compound; space group; functional; result
Bi3Te4; C2/m; r2SCAN+rVV10; normalized first moment of the occupied Te 5p projected density of states about EF -3.04 eV
monoclinic Cs3CaCe2S6; C2/m; r2SCAN+rVV10; normalized first moment of the occupied S 3p projected density of states about EF -2.28 eV